compound  theory  metal–substrate distance [Å]
Al(111) on MgF2(101) (rutile structure)  r2SCAN+rVV10  2.24
interface between Cd (0001) and Na<sub>2</sub>O (111) (antifluorite structure)  r2SCAN+rVV10  2.75
interface between CoAl (110) and IrO<sub>2</sub> (110) (rutile structure)  r2SCAN+rVV10  1.20
interface between Ni (001) and MgO (001) (rock salt structure)  r2SCAN+rVV10  2.35
interface between CuAu (101) and ZrO<sub>2</sub> (001) (baddeleyite structure)  r2SCAN+rVV10  1.86
Ta(110) on Sr-ended SrZrO3(010) (orthorhombic perovskite structure)  r2SCAN+rVV10  2.44
interface between Ru (0001) and Al<sub>2</sub>O<sub>3</sub> (100) (β-gallia structure)  r2SCAN+rVV10  2.43
interface between Ba (110) and SiO<sub>2</sub> (101) (α-cristobalite structure)  r2SCAN+rVV10  2.09
interface between Ni (001) and TiO<sub>2</sub> (110) (rutile structure)  r2SCAN+rVV10  1.37
interface between Ru (0001) and SrHfO<sub>3</sub> (001) (orthorhombic perovskite structure)  r2SCAN+rVV10  1.68
interface between Bi (0001) and MgF<sub>2</sub> (101) (rutile structure)  r2SCAN+rVV10  2.95
interface between Ni (001) and SiO<sub>2</sub> (101) (α-cristobalite structure)  r2SCAN+rVV10  2.22
interface between Ru (0001) and ZnTiO<sub>3</sub> (0001) (ilmenite structure)  r2SCAN+rVV10  1.98
Pb(111) on AlN(11−20) (wurtzite structure)  r2SCAN+rVV10  2.49
interface between CuPd (110) and HfO<sub>2</sub> (210) (polar orthorhombic hafnia structure)  r2SCAN+rVV10  1.77
Ga(010) on Al2O3(11−20) (corundum structure)  r2SCAN+rVV10  1.78